Simulation summary

crystal, space group, case, functional, core-level-to-VBM binding energy difference [eV]
luzonite Ga3AlAs4, P-43m, As 3d5/2 core level, HSE06, 39.91
tetragonal Zn2VO(PO4)2, No. 108, inner-shell 2p3/2 electrons of P atoms, r2SCAN+U, 133.98